With DFT-r2SCAN, we obtain for Ga1 Sn2 Sr2 in C2/m, #12 an ε<sub>2</sub>^inter(3 eV) of 16 and an ε<sub>2</sub>^inter(5 eV) of 5.2.

Calculations on HfZr2Al in P4/mmm with DFT-r2SCAN yield a DOS at E<sub>F</sub> with SOC of 1.00 per eV per atom and a SOC-corrected cohesive energy of 5.41 eV/atom.

Calculations on Ba3In2Ga2Ge4 in P-3m1 with DFT-r2SCAN yield a mean imaginary part of the interband dielectric function from 800 to 2500 nm of 12.

With DFT-r2SCAN, we obtain for non-crystalline AlSiPO<sub>x</sub> (Al:Si:P = 74:19:7) (remark: a learned potential made the glass) an ε(0) of 6.929.

Calculations on Ba2 F1 N2 in C2/c, #15 ((001) in-plane biaxial strain of +2%, no out-of-plane cell relaxation) with DFT-PBEsol yield a density of electronic states g(E) within roughly 0.2 eV on either side of the Fermi level of 0.416 states/eV per atom, a strain-induced change in total energy of 3.667 meV per atom and an average in-plane stress (tensile positive) of 1.242 GPa.

With DFT-r2SCAN, we obtain for Mn9 Sc1 Ta2 in R-3m, #166 a magnitude of the spin contribution to the tantalum magnetic moment in the presence of SOC of 0.23 μB.

With DFT-PBEsol, we obtain for Al1 Ga1 Nb6 in Pm-3, #200 an E<sub>form</sub> of -0.20 eV/atom.

With DFT-r2SCAN, we obtain for SrIr2SiAs in I4mm a ρλ along the worst axis of 26.1 ×10⁻¹⁶ Ω m².

Calculations on Rb3Mg2I2Br5 in I4/mmm with r²SCAN+rVV10 yield a theoretical VBM–CBM gap of 3.72 eV.

With DFT-r2SCAN, we obtain for La4Fe3Al16 in P4/mmm an avg. Bader vol. (La) of 22.0 Å³, an avg. Bader vol. (Fe) of 25.9 Å³ and an avg. Bader vol. (Al) of 17.7 Å³.

Calculations on Au1 Cu2 La1 in Amm2, #38 with SevenNet-l3i5 (machine-learned potential) yield a lowest zone-centre optic mode frequency (negative when imaginary) of 45.20 1/cm.

Calculations on holes in spinel magnesium orthogermanate with HSE06 + SOC yield a maximum power factor per unit relaxation time (PF/τ) at 300 K of 30 ×10¹⁰ W/(m K² s), a maximum power factor per unit relaxation time (PF/τ) at 600 K of 58 ×10¹⁰ W/(m K² s) and a maximum power factor per unit relaxation time (PF/τ) at 900 K of 72 ×10¹⁰ W/(m K² s).